First-principles data

compound; symmetry; method; result
NaPd2O4; Pm; r2SCAN; "cell volume V 184.2 Å³; number of atoms in the cell 14"
LiEuF3; R-3c; r²SCAN+rVV10; "cell volume V (hexagonal axes) 335.7 Å³; number of formula units Z 6; volume per atom 11.19 Å³"
trigonal Mo2WTaC4; P3m1; PBEsol; "cell volume V 83.63 Å³; number of atoms in the cell 8"
tetragonal CrCuF8; I4/m; r²SCAN+U+rVV10; "cell volume V 2115 Å³; number of formula units Z 16; volume per atom 13.22 Å³"
ScZr4NbSi4; P4/m; MS1; "cell volume V (10 atoms) 182.8 Å³; volume per atom 18.28 Å³"
orthorhombic Mn12V3Hf; Pmm2; PBE; "cell volume V 196.5 Å³; number of atoms in the cell 16"
orthorhombic Sc3Ge; Cmcm; r2SCAN; "cell volume V (Z = 4) 355.5 Å³; volume per atom 22.22 Å³"
rhombohedral Sc2CF2; R-3m; SevenNet-l3i5+D3(BJ) (machine-learned potential); cell volume V (hexagonal axes, 15 atoms) 191.3 Å³